compound & space group & system & method & remark & result & measured \\
\hline
triclinic Sr3Ga4O9 & P-1 & V_O defect, Wyckoff 2i, x = 0.3, y = 0.64, z = 0.91, growth conditions giving the defect its lowest formation energy & r2SCAN with HSE06 band edges & further charges may be stable & E_form (EF at midgap) 0.20 eV & - \\
Na2HfWO6 & R-3 & - & r2SCAN shifted to the HSE06 gap & - & long-wavelength refractive index 2.11; high-frequency dielectric constant 4.46; real part of the complex refractive index at 589 nm 2.19; optical birefringence (λ → ∞) 0.006; birefringence at 589 nm 0.010; Abbe coefficient 19 & - \\
Y2CrTcSi2C & Cm & - & DFT-r2SCAN & - & average QTAIM atomic volume of Y 14.9 Å3; average QTAIM atomic volume of Cr 12.2 Å3; average QTAIM atomic volume of Tc 18.9 Å3; average QTAIM atomic volume of Si 20.9 Å3; average QTAIM atomic volume of C 14.2 Å3 & - \\
CsAgSeBr6 & P312 & - & r2SCAN+rVV10 & - & energy offset between the first and second valence bands 0.00 eV & - \\
triclinic Au2RuF8 & P-1 & - & r2SCAN+rVV10 & - & electronic density of states at the Fermi level N(EF) 0.12 per eV per atom & - \\
AgMgPdF6 & C2/c & - & DFT-r2SCAN & - & Weiss temperature 6.5 K & - \\
orthorhombic RhSn2 & Pnma & - & DFT-r2SCAN & - & D_calc 9.324 g cm⁻³; average distance from each atom to its closest neighbor 2.736 Å; a 8.146 Å; b-axis lattice constant 3.281 Å; cell length c 9.070 Å; minimum Rh–neighbor distance d_min 2.721 Å & RhSn2 (CoGe2 type): density = 9.39 g/cm³ (low-temperature form) \\
tetragonal RbTl2PaF8 & I-4m2 & - & DFT-r2SCAN & - & electronic band gap at the r2SCAN level without SOC 3.79 eV & - \\
hexagonal La4MnOSe6 & P63mc & - & DFT-r2SCAN & - & ΔE to next VB (same spin) 0.00 eV & - \\
hexagonal Al5C3N & P63/mmc & V_C[0] defect, 2a position, fractional coordinates 0, 0, 0, carbon-rich environment & DFT-r2SCAN & - & total moment difference (final − initial) 0.0 μ_B & - \\
orthorhombic HgZnSSe(110) & P2221 & film 12.2 angstroms in thickness & HLE17 & - & calculated direct band gap 1.711 eV & - \\
In2Ge2O7 & Fd-3m & In on Ge's site & r2SCAN with HSE06 band edges & further charges may be stable & emission FWHM at 300 K for electron capture in charge state 0 0.63 eV & - \\
monoclinic Zn2Sn2Sb3P & C2 & - & r2SCAN+rVV10 and r2SCAN & - & elastic tensor component C46 0.0 GPa & - \\
ZrFe2SiP & I4mm & - & DFT-r2SCAN & - & unscreened plasma energy of the conduction electrons 3.06 eV; lowest principal unscreened plasma frequency 2.75 eV; ħω of the lowest plasmon 21.12 eV; solar absorptivity of the opaque material 49 %; visible light transmittance of a 10 nm film 35 %; energy width ΔE of the hyperbolic window 0.00 eV & - \\
tetragonal Rb4CuZn3F12 & I4/mmm & - & DFT-r2SCAN & - & ΔE to next VB (same spin) 0.57 eV & - \\
tetragonal SrAgLiSi2 & I-4m2 & - & SevenNet-l3i5 (machine-learned potential) & - & lowest q = 0 optical phonon frequency ν_opt (minus sign if imaginary) 80.12 cm⁻¹ & - \\
tetragonal niobium dioxide & I41/a & calculated at 300 K & DFT-r2SCAN & - & median phonon MFP for thermal transport 44 nm; v_median of heat-carrying phonons 3.6 km/s; median relaxation time of heat-carrying phonons 9.3 ps & - \\
rhombohedral CsYTe2 & R-3m & - & r2SCAN with spin–orbit coupling & - & spin-orbit-induced spin splitting in the valence band 0.00 meV; spin-splitting parameter α of the valence band 0.00 eV Å; energy separation of the spin-split conduction bands 0.00 meV; coefficient α of the linear-in-k spin splitting in the conduction band 0.00 eV Å & - \\
rhombohedral AgSCO3F3 & R-3 & 2D slab, number of layers: 2 & TASK & - & surface ionization potential 6.93 eV & - \\
monoclinic Cs2SiPo3 & C2/m & - & r2SCAN+rVV10 & - & dNN(Si–Po) 2.57 Å; dNN(Cs–Po) 3.79 Å & - \\
hexagonal RaAgSb & P63/mmc & - & r2SCAN+rVV10 & - & shear modulus of elasticity 28 GPa; E-modulus 69 GPa & - \\
film of orthorhombic Na3AgO2 (110) on monoclinic Ga2O3 (100) & - & - & r2SCAN+rVV10 with HSE06 band edges & - & valence band step from Ga2O3 to Na3AgO2 2.51 eV; conduction band step from Ga2O3 to Na3AgO2 0.640 eV & - \\
Rb3TlRu2O8 & P-3m1 & - & DFT-HSE06 & - & largest absolute integrated magnetization in any Ru atomic sphere 0.82 μ_B; largest absolute integrated magnetization in any O atomic sphere 0.17 μ_B & - \\
hexagonal scandium oxysulfide & P63/mmc & electron carriers & HSE06 with spin–orbit coupling & - & peak relaxation-time-normalized power factor at 300 K 7.3 ×10¹⁰ W/(m K² s); peak relaxation-time-normalized power factor at 600 K 20 ×10¹⁰ W/(m K² s); peak relaxation-time-normalized power factor at 900 K 34 ×10¹⁰ W/(m K² s) & - \\
Ce (001) coating on KMgF3 (110) & - & - & r2SCAN+rVV10 with HSE06 band edges & - & ΦBn 2.03 eV & - \\
monoclinic ScAl3N4 & Cm & Al_Sc defect, at the chemical potential limit most favorable to the defect & r2SCAN with HSE06 band edges & further charges may be stable; Its formation energy is below zero at every Fermi level, so either the crystal takes up this defect in bulk, or a competing phase that would limit it isn't listed & formation energy E_f of the defect with charge +2 for a Fermi level at the top of the valence band -1.20 eV; formation energy E_f of the defect with charge +1 for a Fermi level at the top of the valence band -1.77 eV; formation energy E_f of the defect with charge 0 for a Fermi level at the top of the valence band -1.32 eV & - \\
trigonal InScN2 & P-3m1 & - & rev-vdW-DF2 & - & electron effective mass m* 0.16 mₑ & - \\
monoclinic Sr4GeI4 & C2/m & - & DFT-HSE06 & - & calculated direct band gap 1.01 eV; calculated band gap with SOC 0.94 eV; calculated smallest same-k valence-to-conduction gap with SOC 1.01 eV & - \\
green phase Y211(001) & - & top layer Ba, then O & DFT-r2SCAN & - & E_surf 1.22 J/m2 & - \\
monoclinic SrAu6In2Al2 & C2/m & - & DFT-r2SCAN & - & average QTAIM atomic volume of Sr 18.5 Å3; average QTAIM atomic volume of Au 25.3 Å3; average QTAIM atomic volume of In 18.8 Å3; average QTAIM atomic volume of Al 8.5 Å3 & - \\
trigonal CaFePuO6 & P-31c & - & r2SCAN+U & - & effective density of states for holes at T = 300 K 7.8e+20 cm⁻³; ΔE to next VB (same spin) 0.00 eV; energy spacing ΔE between the α- and β-spin valence-band tops 0.29 eV & - \\
film of cubic Fe (110) on inverse perovskite K3AuO (110) & - & - & r2SCAN+rVV10 with HSE06 band edges & this method failed a lab check: a barrier's change between two metals on one substrate & ΦBn 0.79 eV; ΦBp 0.62 eV & - \\